DFT results

ZnTe (F-43m) by LAK -> unit cell volume (8 atoms) 240.3 Å³
KSrP (F4̄3m) by SevenNet-l3i5 (machine-learned potential) -> volume of the conventional unit cell (Z = 4) 414.9 Å³
MgLa4Ag2Zn (R-3m) by r²SCAN+D3(BJ) -> unit cell volume (hexagonal axes) 663.5 Å³, number of atoms in the cell 24
Pd₅Al₂Si (Pbam) by r2SCAN -> unit cell volume (Z = 2) 227.2 Å³
Cd₃In₂Sn₃O₁₂ (P2₁/m) by r2SCAN -> conventional cell volume 488.8 Å³, number of formula units Z 2
CaIn3Pd4 (Im-3m) by PET-OMAD-S (machine-learned potential) -> unit-cell volume (16 atoms) 283.1 Å³, volume per atom 17.70 Å³
Bi2W4SeS7Cl6 (P3) by r2SCAN -> unit-cell volume (Z = 1) 494.2 Å³
NaLiNb₂O₆ (R3) by PBE -> unit cell volume (hexagonal axes) 371.1 Å³, number of atoms in the cell 30
Mg2AsBr (R-3m) by LDA -> cell volume V (hexagonal axes, 12 atoms) 265.9 Å³, volume per atom 22.16 Å³
bcc gold by r²SCAN-L -> volume of the unit cell 36.23 Å³, number of atoms in the cell 2
In3Al2N4Sb (Cm) by r2SCAN -> volume of the conventional unit cell (20 atoms) 324.2 Å³
Hf₆ZrNbN₈ (C2) by PET-OMat-S (machine-learned potential) -> conventional cell volume (32 atoms) 372.9 Å³